[PBEsol+DMFT] hexagonal Zr₃Co₂In₃ (P6̄2m, #189): electronic heat capacity coefficient γ = 11.240 mJ/(mol K²)
[PBEsol+DMFT] NiAsS (Pca21), (010) surface, 11.2 Å film: electronic heat capacity coefficient γ = 6.111 mJ/(mol K²)